1. K₂HfF₆ in C2/c: DFT-r2SCAN electron Frohlich coupling 12.0, mean longitudinal polar phonon 42 meV
2. CaHfN2 in R-3m: DFT-r2SCAN electron Frohlich coupling 0.883, electron polaron binding 63 meV, electron polaron mass 0.36 m_e, hole Frohlich coupling 1.05, hole polaron binding 75 meV, hole polaron mass 0.61 m_e
3. Cs₃BS₃ in P2₁/c: r²SCAN+rVV10 and r²SCAN electron Frohlich coupling 5.50, electron polaron binding 122 meV, mean longitudinal polar phonon 20 meV
4. AgCuGa₂Te₂Se₂ in C2: r²SCAN+rVV10 and r²SCAN electron Frohlich coupling 0.124, electron polaron binding 3.2 meV, electron polaron mass 0.080 m_e, hole Frohlich coupling 0.312, hole polaron binding 8.2 meV, mean longitudinal polar phonon 26 meV
5. SrCuScTeSe₂ in Cmcm: r²SCAN+rVV10 and r²SCAN electron Frohlich coupling 1.66, electron polaron binding 41 meV, electron polaron mass 1.2 m_e, hole Frohlich coupling 1.21, hole polaron binding 30 meV, hole polaron mass 0.52 m_e
6. Cs₂TiGe₃O₉ in P6₃/m: DFT-r2SCAN electron Frohlich coupling 4.40, electron polaron binding 293 meV, mean longitudinal polar phonon 63 meV
7. CaH2P4O12 in P21/c: DFT-r2SCAN electron Frohlich coupling 2.49, electron polaron binding 198 meV, electron polaron mass 0.91 m_e, mean longitudinal polar phonon 77 meV
8. half-Heusler HfNiSn in F-43m: DFT-r2SCAN electron Frohlich coupling 0.198, electron polaron binding 6.1 meV, electron polaron mass 0.58 m_e, hole Frohlich coupling 0.239, hole polaron binding 7.4 meV, mean longitudinal polar phonon 31 meV
9. CaY₂F₈ in Fmm2: DFT-r2SCAN electron Frohlich coupling 4.39, electron polaron binding 236 meV, electron polaron mass 1.9 m_e, hole Frohlich coupling 22.2, mean longitudinal polar phonon 51 meV
10. Cu₂HfTe₂S in C2/m: DFT-r2SCAN electron Frohlich coupling 0.501, electron polaron binding 11 meV, electron polaron mass 1.1 m_e, hole Frohlich coupling 0.309, hole polaron binding 6.6 meV, hole polaron mass 0.36 m_e
11. Ca₃SbP in Pnma: r²SCAN+rVV10 and r²SCAN electron Frohlich coupling 1.77, electron polaron binding 41 meV, electron polaron mass 1.1 m_e, hole Frohlich coupling 1.43, hole polaron binding 34 meV, hole polaron mass 0.70 m_e
12. In2F3 in C2/m: DFT-r2SCAN electron Frohlich coupling 3.32, electron polaron binding 107 meV, electron polaron mass 1.3 m_e, hole Frohlich coupling 4.29, hole polaron binding 140 meV, mean longitudinal polar phonon 31 meV
13. ScAsS₃ in Pnma: r²SCAN+rVV10 and r²SCAN electron Frohlich coupling 1.59, electron polaron binding 48 meV, electron polaron mass 0.90 m_e, hole Frohlich coupling 1.59, hole polaron binding 50 meV, hole polaron mass 1.4 m_e
14. C5H12CdCl3N in Cc: r²SCAN+rVV10 and r²SCAN electron Frohlich coupling 2.99, electron polaron binding 86 meV, electron polaron mass 1.7 m_e, hole Frohlich coupling 5.00, hole polaron binding 147 meV, mean longitudinal polar phonon 28 meV
15. LaSeF in P6₃/mmc: DFT-r2SCAN electron Frohlich coupling 1.69, electron polaron binding 55 meV, electron polaron mass 0.62 m_e, hole Frohlich coupling 2.31, hole polaron binding 76 meV, hole polaron mass 1.7 m_e
16. scheelite-type ZrGeO₄: DFT-r2SCAN electron Frohlich coupling 2.57, electron polaron binding 200 meV, electron polaron mass 2.3 m_e, hole Frohlich coupling 4.28, hole polaron binding 343 meV, mean longitudinal polar phonon 75 meV
17. HgZn2Se3 in Cc: r²SCAN+rVV10 and r²SCAN electron Frohlich coupling 0.383, electron polaron binding 7.8 meV, electron polaron mass 0.083 m_e, hole Frohlich coupling 0.975, hole polaron binding 20 meV, mean longitudinal polar phonon 20 meV
18. Ca₄MgSi₂N₆ in Fddd: DFT-r2SCAN electron Frohlich coupling 1.93, electron polaron binding 98 meV, electron polaron mass 0.60 m_e, hole Frohlich coupling 4.08, hole polaron binding 217 meV, mean longitudinal polar phonon 49 meV
19. GaP in P4₂/mnm: DFT-r2SCAN electron Frohlich coupling 0.177, electron polaron binding 8.5 meV, electron polaron mass 0.28 m_e, hole Frohlich coupling 0.263, hole polaron binding 13 meV, hole polaron mass 0.68 m_e
20. La3RhO6 in R-3: DFT-r2SCAN electron Frohlich coupling 7.13, mean longitudinal polar phonon 56 meV
21. cubic Pr₂O₃: DFT-r2SCAN electron Frohlich coupling 1.96, electron polaron binding 131 meV, electron polaron mass 0.81 m_e, mean longitudinal polar phonon 65 meV
22. CuZn2AlSe4 in I-42m: DFT-r2SCAN electron Frohlich coupling 0.319, electron polaron binding 10 meV, electron polaron mass 0.15 m_e, hole Frohlich coupling 0.726, hole polaron binding 24 meV, mean longitudinal polar phonon 33 meV
23. AgAuF₄ in I4/mcm: DFT-r2SCAN electron Frohlich coupling 2.79, electron polaron binding 76 meV, electron polaron mass 3.4 m_e, hole Frohlich coupling 3.69, hole polaron binding 102 meV, hole polaron mass 8.4 m_e
24. C2H3CuN4 in P21/c: r²SCAN+rVV10 and r²SCAN electron Frohlich coupling 1.22, electron polaron binding 68 meV, electron polaron mass 2.0 m_e, mean longitudinal polar phonon 55 meV
25. TiS3 in Cmcm: r²SCAN+rVV10 and r²SCAN electron Frohlich coupling 0.435, electron polaron binding 18 meV, electron polaron mass 0.94 m_e, hole Frohlich coupling 0.401, hole polaron binding 16 meV, hole polaron mass 0.75 m_e
26. chalcopyrite AgInS₂ in I4̄2d: DFT-r2SCAN electron Frohlich coupling 0.352, electron polaron binding 12 meV, electron polaron mass 0.14 m_e, hole Frohlich coupling 0.745, hole polaron binding 26 meV, mean longitudinal polar phonon 34 meV
27. Zn₇P₁₀ in Fdd2: DFT-r2SCAN electron Frohlich coupling 0.554, electron polaron binding 11 meV, electron polaron mass 0.48 m_e, hole Frohlich coupling 0.756, hole polaron binding 15 meV, hole polaron mass 0.94 m_e
28. Na₂BeGeO₄ in P2₁/c: DFT-r2SCAN electron Frohlich coupling 2.25, electron polaron binding 153 meV, electron polaron mass 0.69 m_e, mean longitudinal polar phonon 66 meV
29. AgSiBO4 in I-4: DFT-r2SCAN electron Frohlich coupling 1.83, electron polaron binding 146 meV, electron polaron mass 0.72 m_e, hole Frohlich coupling 6.46, mean longitudinal polar phonon 78 meV
30. InGa₂N₃ in Cmc2₁: DFT-r2SCAN electron Frohlich coupling 0.351, electron polaron binding 29 meV, electron polaron mass 0.15 m_e, hole Frohlich coupling 1.07, hole polaron binding 89 meV, hole polaron mass 1.8 m_e
31. BaY₂F₈ in C2/m: DFT-r2SCAN electron Frohlich coupling 5.82, hole Frohlich coupling 14.1, mean longitudinal polar phonon 47 meV
32. Sr₂InTaO₆ in P2₁/c: DFT-r2SCAN electron Frohlich coupling 2.46, electron polaron binding 172 meV, electron polaron mass 1.2 m_e, mean longitudinal polar phonon 68 meV